1. tetragonal Sr7Sb3N2 (I4/mmm): r2SCAN+rVV10 energy above hull 27 meV/atom, cohesive energy 3.78 eV/atom, states at Fermi level 0.36 per eV per atom, unenhanced Sommerfeld coefficient 10.3 mJ/(mol K²), density 4.72 g/cm³, formation energy with spin-orbit coupling -1.152 eV/atom
2. rhombohedral Nb2TaGa2S6 (R32): r2SCAN+rVV10 energy above hull 81 meV/atom, cohesive energy 5.26 eV/atom, states at Fermi level 0.25 per eV per atom, unenhanced Sommerfeld coefficient 6.4 mJ/(mol K²), density 5.13 g/cm³, formation energy with spin-orbit coupling -1.041 eV/atom